Computed values

Formula, Space group, System, Theory, Remark, Result
LaY2PuO8, Cmmm, -, r2SCAN, -, V/N 15.4 A^3/atom
Ca2CdTe3, P-3m1, -, PET-MAD-S 1.6 (machine-learned potential), -, single-crystal elastic constant C44 23.41 GPa; Hill-averaged Poisson ratio 0.289; longitudinal wave velocity of the polycrystalline aggregate 3.756 km s⁻¹; vt (polycrystal) 2.044 km s⁻¹; Debye temperature (elastic) 216.1 K
RbCrP2Se4S3, C2, -, r²SCAN+rVV10 shifted to the HSE06 gap, -, refractive index n (λ → ∞) 2.44; ion-clamped dielectric constant 5.96; 589 nm refractive index 2.66; birefringence in the long-wavelength limit 0.179; birefringence value (Δn) at λ = 589 nm 0.266; direct-transition absorption onset at α = 1 × 10⁴ cm⁻¹ 2.65 eV
Mg2Ag5Au5, C2/m, -, r2SCAN, -, Fermi-level DOS projected onto Ag 4d orbitals (per eV per Ag atom) 0.041; Fermi-level DOS projected onto Au 5d orbitals (per eV per Au atom) 0.060
germanium/AlPSb (Sb fraction 0.25) interface on a (110) Ge substrate, -, -, HSE06+SOC, -, valence band discontinuity ΔEv (positive if higher in Ge) 1.044 eV; theoretical band gap of Ge 0.716 eV; theoretical band gap of AlP0.75Sb0.25 1.540 eV
SrLaAgSe3, Cmcm, -, r²SCAN+rVV10, elastically unstable, second-order elastic constant C11 100 GPa; second-order elastic constant C12 33.8 GPa; second-order elastic constant C13 24.6 GPa; second-order elastic constant C22 68.3 GPa; second-order elastic constant C23 29.7 GPa; second-order elastic constant C33 78.2 GPa
β-NaFeO2-type LiInSe2, -, Sn-for-In substitution, DD-RSH-CAM, -, ε(0/+1) − Ev 2.50 eV; Ec − ε(0/+1) 0.80 eV; ε(-1/0) − Ev 2.55 eV; Ec − ε(-1/0) 0.76 eV
Ca2RhSnO6, P21/c, temperature: 300 K, r2SCAN, -, frequency ω at which the normalized cumulative κL of 100 nm grains reaches 50% 95 1/cm; frequency ω at which the normalized cumulative κL of 100 nm grains reaches 90% 240 1/cm
RuSe2, P42/mnm, -, PBEsol, -, minimum optical phonon frequency ω_min at the Γ point (imaginary modes negative) -54.25 1/cm
Ti4GeC3 MAX phase, -, -, r2SCAN, without LO-TO splitting, ω_max(Γ) 701 1/cm
Co15SiB16, Cm, dilute Si solute, r2SCAN, with the Si on B, dopant solution energy 0.82 eV; enthalpy of solution of the dopant at saturation 1.77 eV; dopant relaxation volume 7.3 Å^3; solute-vacancy binding energy 0.79 eV
potassium tetrachloropalladate(II) (100) [P4/mmm] on V2MoO8(010) [Cmm2], -, -, r²SCAN+rVV10, -, work of separation (WoS) 0.25 J/m^2; shortest distance across the interface 2.65 angstrom